formula	space group	case	theory	remark	result
chalcopyrite-type CuPN2(110)/cubic argon(111) junction	-	-	r²SCAN+rVV10 with HSE06 band edges	-	ΔEv (CuPN2 relative to Ar) 4.90 eV; ΔEc (CuPN2 relative to Ar) -2.23 eV
C17H14O7	P-1	-	r²SCAN+rVV10	-	formation energy relative to the convex hull 260 meV atom⁻¹; atomisation energy per atom 5.16 eV atom⁻¹; density 1.57 g/cm^3
Sc3IrC4	Immm	holes	r²SCAN + spin-orbit coupling	The undoped crystal's own electrons and holes change the coefficient by 10 μV/K or more up to 10²¹ per cm³ at 300 K, up to 10²¹ at 600 K and up to 10²¹ at 900 K, and the second set's often at heavier doping and lower temperature too. Those values hang on the overlap, and on giving electrons and holes the same relaxation time. r2SCAN can close a real gap	thermoelectric power at 300 K and a carrier density of 1e+18 cm⁻³ 8 uV/K; thermoelectric power at 300 K and a carrier density of 1e+19 cm⁻³ 8 uV/K; thermoelectric power at 300 K and a carrier density of 1e+20 cm⁻³ 8 uV/K; thermoelectric power at 300 K and a carrier density of 1e+21 cm⁻³ 7 uV/K
CGe3Pr5	P63/mcm, hexagonal	-	r2SCAN meta-GGA	-	ε2 at 3 eV excluding the intraband (Drude) term 10; ε2 at 5 eV excluding the intraband (Drude) term 11
Ga4Mg8Sr	I4/mmm, tetragonal	-	r2SCAN meta-GGA	-	electronic density of states at the Fermi level N(EF) 0.33 per eV per atom
B2Co5P	I4/mcm, tetragonal	-	r2SCAN meta-GGA	-	imaginary part of the dielectric constant at a wavelength of 633 nm 20
HfZr9In2	P4/mmm	-	r2SCAN meta-GGA	-	magnetic moment 0.0 μ_B/atom
chalcopyrite copper aluminum selenide	-	Al_Se	r²SCAN with HSE06 band edges	-	(1+/0) CTL above the VBM 1.09 eV; (1+/0) CTL below the CBM 1.19 eV; (0/1−) CTL above the VBM 1.84 eV; (0/1−) CTL below the CBM 0.44 eV
AlCuSe4Zn2	I-42m, tetragonal	F_Se, growth conditions most conducive to defect formation	r²SCAN with HSE06 band edges	-	ΔHf (EF = E_VBM + Eg/2) 2.21 eV
AgScTe2	P-421m, tetragonal	-	AM05	-	enthalpy of formation -0.8 eV atom⁻¹
CaGa2Mg3	C2/m, monoclinic	-	r2SCAN meta-GGA	-	orbital-resolved DOS at EF for Ca 3d (eV⁻¹ per Ca atom) 0.33; orbital-resolved DOS at EF for Ga 4s (eV⁻¹ per Ga atom) 0.028; orbital-resolved DOS at EF for Ga 4p (eV⁻¹ per Ga atom) 0.67
Al20LuV2	Fd-3m, cubic	-	r2SCAN meta-GGA	-	orbital-resolved DOS at EF for Lu 5d (eV⁻¹ per Lu atom) 0.46; orbital-resolved DOS at EF for Lu 4f (eV⁻¹ per Lu atom) 0.004; orbital-resolved DOS at EF for V 3d (eV⁻¹ per V atom) 0.79; orbital-resolved DOS at EF for Al 3p (eV⁻¹ per Al atom) 0.17
Bi2La4O9	P1, triclinic	Cl_O, 1a site, fractional coordinates 0.17, 0.6, 0.58, growth limit where the defect forms most readily	r²SCAN with HSE06 band edges	-	ΔHf (EF = E_VBM + Eg/2) 0.04 eV
MgCoP2O7 (magnesium cobalt diphosphate)	C2, monoclinic	-	r²SCAN+U	-	avg. Bader charge (Mg) 1.79 e; avg. Bader charge (Co) 1.50 e; avg. Bader charge (P) 3.91 e; avg. Bader charge (O) -1.59 e
Cr2O5Sr3	Immm, orthorhombic	-	r2SCAN meta-GGA	-	volume per atom 14 Å3/atom
Mg3Pd12Zr	P4/mmm, tetragonal	-	r2SCAN meta-GGA	-	distance between the nearest magnesium and palladium atoms 2.77 angstrom; nearest-neighbour spacing d(Pd–Pd) 2.77 angstrom; distance between the nearest zirconium and palladium atoms 2.80 angstrom
GaO3Y	P4mm, tetragonal	lattice fixed to that of BiGaO3	HSE06+D3	-	average nearest-neighbor distance ⟨dNN⟩ 1.964 angstrom; mean distance between the yttrium site and the 4 closest atoms 2.250 angstrom
AgCaLaPd	F-43m, cubic	-	r2SCAN meta-GGA	metallic, and in good metals electrons carry most of the heat	electronic thermal conductivity from the Wiedemann–Franz law at 300 K 27 W/(m K); K/μ 2.90; vl 3.62 km s⁻¹; transverse speed of sound 1.76 km s⁻¹; average acoustic velocity 1.98 km s⁻¹; θD 202 K; theoretical minimum κL 0.47 W/(m K)
ordered Hf0.5Zr0.5RhSb	R3m, rhombohedral	-	HSE06 hybrid DFT	-	calculated Eg (direct) 2.09 eV; calculated band gap including spin-orbit coupling 1.46 eV; calculated lowest direct energy gap with spin–orbit effects 2.07 eV
ordered Cd0.5Zn0.5Se	P3m1, trigonal	H_i	r²SCAN+rVV10 with HSE06 band edges	-	(1+/1−) CTL above the VBM 1.39 eV; (1+/1−) CTL below the CBM 0.36 eV
F6Fr2RhTl	Fm-3m, cubic	-	r²SCAN + spin-orbit coupling	-	depth of the split-off band below the valence-band maximum 0.24 eV; spin-orbit-induced spin splitting in the valence band 0.00 meV; k-linear spin-splitting coefficient of the valence band 0.00 eV Å; spin-splitting energy ΔE (CB) 0.00 meV; spin-splitting coefficient α for conduction electrons 0.00 eV Å
(110)-oriented Fe3Ge surface	Fm-3m, cubic	6.0 Å thick film	DFT (PBEsol)	-	surface energy σ 2.2 J/m2
ErNi2Si2	I4/mmm, tetragonal	-	r2SCAN meta-GGA	-	unscreened plasma energy of the conduction electrons 5.15 eV; minimum Drude plasma frequency over polarization directions 4.64 eV; lowest plasmon energy 17.21 eV; localised surface plasmon Q factor (−ε1/ε2) for 633 nm light 0.20; solar absorptance αs (opaque) 42 %; T_vis of a 10 nm film 42 %
LiO6Si2V	C2/c, monoclinic	migration of the Li vacancy, ion charge: 1, path: the easiest	HSE06 on a learned potential's paths	-	migration energy barrier 1.65 eV